* triclinic Na$_{4}$PbO$_{4}$ (space group P$\bar{1}$): DFT (r2SCAN) cell volume V 278.1 Å³, number of atoms in the cell 18
* monoclinic SbScSe$_{2}$Te (space group Cm): HSE06+D3(BJ) unit cell volume (Z = 4) 522.4 Å³, volume per atom 26.12 Å³
* SrLa2Cu6 (space group P6/mmm): DFT (PBEsol) conventional cell volume 181.8 Å³, number of atoms in the cell 9
* Ge4CuSSe4 (space group R3m): hybrid DFT (HSE06) unit-cell volume (hexagonal axes, 30 atoms) 679.9 Å³
* rhombohedral In$_{6}$AlP$_{6}$Sb (space group R3m): GFN1-xTB (tight binding) unit cell volume (hexagonal axes) 1112 Å³, number of formula units Z 3
* triclinic Y$_{6}$S$_{3}$Te$_{2}$Se$_{4}$ (space group P1): rev-vdW-DF2 conventional cell volume 428.1 Å³, number of formula units Z 1, volume per atom 28.54 Å³
* hexagonal TaRuCo (space group P6$_{3}$/mmc): DFT (PBEsol) cell volume 80.93 Å³, number of atoms in the cell 6
* SiBr4 (space group C2/c): HSE06+D3 unit cell volume (20 atoms) 756.6 Å³
* tetragonal Ti$_{2}$AgZn (space group P4/mmm): DFT (PBEsol) cell volume 62.36 Å³, number of formula units Z 1
* α-Sm: PBE+D3 volume of the conventional unit cell (hexagonal axes, 9 atoms) 290.2 Å³, volume per atom 32.25 Å³
* cubic Cu$_{3}$O$_{4}$ (space group Fm$\bar{3}$m): DFT (r2SCAN) volume of the conventional unit cell 700.0 Å³, number of atoms in the cell 56
* rhombohedral GeBi$_{2}$I$_{2}$ (space group R$\bar{3}$m): PBE+D3(BJ) cell volume (hexagonal axes) 502.8 Å³, number of atoms in the cell 15